Simulation summary

According to r²SCAN, CaEuIn [Pnma] has a total magnetic moment of 0.00 μB per formula unit.

According to r²SCAN, B2Co5 [Cmmm] (remark: doubtful: it relaxed to a cell whose proportions differ from the given one's by over 8%; another spin order may be lower) has a net magnetic moment of 7.67 μB per formula unit.

At the revTPSS level, C2GeHf3 [P63/mmc] shows a total magnetic moment per formula unit of 0.00 μB.

According to r2SCAN+U, Cr5F24Li6Na4 [Fddd] (remark: the magnetic order is undecided) has a magnetic moment per formula unit of 16.00 μB.

According to HSE06, As3CaCu3Mg2 [Amm2] has a M_tot of 0.00 μB per formula unit.

At the r2SCAN+rVV10 level, Al2MgTe4 [I-4] shows a net magnetic moment of 0.00 μB/formula unit.

At the r²SCAN level, C3K [P-3m1] shows a total magnetic moment per formula unit of 0.00 μ_B.

At the r2SCAN+U+rVV10 level, I8K2Mn3 [R-3m] (remark: the magnetic order is undecided) shows a magnetic moment per formula unit of 15.00 μB.

At the HSE06 level, Ir3MnV2 [P4/mmm] (remark: another spin order may be lower) shows a total magnetic moment per formula unit of 8.02 μ_B.

According to r²SCAN, MnFe53 [R32] (remark: the magnetic order is undecided) has a total magnetic moment per formula unit of 150.52 μB.

At the r²SCAN level, antiperovskite Mn3NPt shows a net moment of 0.00 μB/formula unit.

According to SCAN, AlCoIrTi [F-43m] (remark: other calculations of this phase find no net moment) has a M_tot of 1.0 μB per formula unit.

According to r2SCAN+rVV10, MoTaTi [C2/m] has a magnetic moment of 0.00 μB/formula unit.

According to r²SCAN, Lu3MnPd8Sn4 [Pm-3m] has a magnetic moment per formula unit of 4.22 μB.

According to PBE, Al2AuSiSr [I4mm] has a magnetic moment of 0.00 μB/formula unit.

At the r2SCAN+rVV10 level, Sr2YCu3O6 [P4/mmm] shows a magnetic moment per formula unit of 0.00 μB.